formula	space group	functional	result
magnesium nickel ruthenium phosphide MgNiRuP₂	I4̄m2	r2SCAN	bare Drude plasma energy 2.78 eV; smallest principal value of unscreened ħω_p 2.16 eV; lowest-energy plasmon 20.98 eV; −ε_1/ε_2 at 633 nm 0.18; α_s (opaque sample) 48 %; fraction of daylight transmitted by a 10-nm-thick film 35 %
barium lanthanum nickel phosphide BaLaNi₂P₂	P3̄m1	r2SCAN	bare Drude plasma energy 3.50 eV; smallest principal value of unscreened ħω_p 1.29 eV; lowest-energy plasmon 12.13 eV; α_s (opaque sample) 53 %; fraction of daylight transmitted by a 10-nm-thick film 45 %; energy width ΔE of the hyperbolic window 0.00 eV
Lu-Pt compound Lu₂Pt	Pnma	r2SCAN	bare Drude plasma energy 2.49 eV; smallest principal value of unscreened ħω_p 1.75 eV; lowest-energy plasmon 13.88 eV; α_s (opaque sample) 48 %; fraction of daylight transmitted by a 10-nm-thick film 28 %; energy width ΔE of the hyperbolic window 0.00 eV
Tb2CoGa8	P4/mmm	r2SCAN	bare Drude plasma energy 5.12 eV; smallest principal value of unscreened ħω_p 3.29 eV; lowest-energy plasmon 14.73 eV; −ε_1/ε_2 at 633 nm 0.14; α_s (opaque sample) 36 %; fraction of daylight transmitted by a 10-nm-thick film 15 %